Q: What does HSE12s give for a neutral Ta-on-Al antisite ($\mathrm{Ta_{Al}}$) (12-fold site) in TaCoAl$_{5}$ (P4/mmm) (28-atom simulation cell)?
A: The near-Fermi-level density of states (DOS, window half-width ≈ 0.4 eV) is 0.365 states/eV per atom.

Q: What does r²SCAN+SOC give for TiRuRhZn (F-43m)?
A: The near-Fermi-level density of states (DOS, window half-width ≈ 0.2 eV) is 0.712 states/eV per atom and the average electron speed at the Fermi level is 3.821 10⁵ m/s.

Q: What does HSE give for Hf$_{3}$Ni$_{2}$Si$_{3}$Ge (Cm)?
A: The ΔH$_{f}$ is -0.78 eV/atom.

Task: estimate the SevenNet-l3i5 (machine-learned potential) result for Ca$_{2}$Pd$_{3}$Ga (R-3m) (remark: without LO-TO splitting).
Answer: top zone-centre optical mode 225 cm-1

Task: estimate the r²SCAN with HSE06 band edges result for a Sr vacancy ($\mathrm{V_{Sr}}$) in Sr$_{2}$Zr$_{3}$O$_{8}$ (C2/m).
Answer: zero-phonon line (ZPL) for electron capture at q = -1 3.97 eV, lattice reorganization energy λ (e⁻ capture, initial q = -1) 1.51 eV, average phonon energy for electron capture in charge state -1 54 meV, lower bound on the Huang–Rhys factor S for electron capture in charge state -1 28.1, classical ΔE$_{b}$ for nonradiative electron capture at charge -1 1.00 eV and emission peak energy for radiative electron capture in charge state -1 2.46 eV

Q: What does PET-MAD-S 1.6 (machine-learned potential) give for NaAgCdGeSe$_{4}$ (I-4)?
A: The G$_{H}$ is 8.95 GPa, the E$_{VRH}$ is 24.85 GPa, the C$_{11}$ is 55.68 GPa, the C$_{12}$ is 34.08 GPa, the C$_{13}$ is 34.11 GPa and the C$_{33}$ is 35.06 GPa.

Q: What does r²SCAN give for Rb$_{2}$Ti(IO$_{3}$)$_{6}$ (R-3)?
A: The average on-site IFC (Rb) is 37 N/m, the average on-site IFC (Ti) is 311 N/m, the average on-site IFC (I) is 583 N/m and the average on-site IFC (O) is 211 N/m.

Task: estimate the HSE result for the (11-20) facet of NiAu$_{2}$Sb$_{6}$ (P-31m) (film thickness 13.6 Å) (remark: doubtful: it includes the strain energy of another functional's geometry).
Answer: specific surface energy 0.55 J m-2